orthorhombic EuLiSb(100) surface [Pnma, #62], half a layer of Eu termination above Li, Sb, Sb, Li, 2 Eu and Li
functional: r2SCAN+rVV10
shift of the outer Eu atoms toward the vacuum, relative to the slab midplane: -0.19 angstrom

rhombohedral Al2Ga2In3As7 [R3m, #160]
functional: PBE0
calculated energy band gap: 1.39 eV